At the r²SCAN level, CuRhSnS4 (Imma) shows a highest infrared-active longitudinal optical mode frequency of 386 cm⁻¹.

At the r2SCAN and r2SCAN+rVV10 level, alpha-dipotassium ditelluride shows a highest infrared-active longitudinal optical mode frequency of 150 cm⁻¹.

According to r²SCAN, cubic sodium tetraselenophosphate (I-43m) has a highest infrared-active longitudinal optical mode frequency of 429 cm⁻¹.

According to r²SCAN, KNaZnO2 (C2/c) has a highest infrared-active longitudinal optical mode frequency of 557 cm⁻¹.

At the r²SCAN level, Bi2B8O15 (P21) shows a highest infrared-active longitudinal optical mode frequency of 1558 cm⁻¹.

At the r²SCAN level, pyrite-type zinc diselenide (Pa-3) shows a highest infrared-active longitudinal optical mode frequency of 183 cm⁻¹.

At the r2SCAN+U and HSE06 level, CoIrF6 (R-3) shows a highest infrared-active longitudinal optical mode frequency of 648 cm⁻¹.

At the r2SCAN and r2SCAN+rVV10 level, lithium tetrabromogallate (LiGaBr4) (P2_1/c) shows a highest infrared-active longitudinal optical mode frequency of 313 cm⁻¹.

According to r2SCAN and r2SCAN+rVV10, Cs2Cu2TiSe4 (P4_2/mcm) has a highest infrared-active longitudinal optical mode frequency of 358 cm⁻¹.

At the r2SCAN+U and HSE06 level, σ-Ni2P2O7 (P21/c) shows a highest infrared-active longitudinal optical mode frequency of 1257 cm⁻¹.

According to r²SCAN, anticotunnite lithia has a highest infrared-active longitudinal optical mode frequency of 747 cm⁻¹.

At the r2SCAN and r2SCAN+rVV10 level, BaErCuSe3 (Cmcm) shows a highest infrared-active longitudinal optical mode frequency of 215 cm⁻¹.

According to r2SCAN+rVV10 and HSE06, CoVS3 (P21/m) has a highest infrared-active longitudinal optical mode frequency of 418 cm⁻¹.

According to r2SCAN+U and HSE06, FeGaF6 (R-3) has a highest infrared-active longitudinal optical mode frequency of 669 cm⁻¹.

According to r²SCAN, Ag2Nb4O11 (R3c) has a highest infrared-active longitudinal optical mode frequency of 868 cm⁻¹.

According to r²SCAN, calcium monoaluminate (CaAl2O4) (P2_1/m) has a highest infrared-active longitudinal optical mode frequency of 843 cm⁻¹.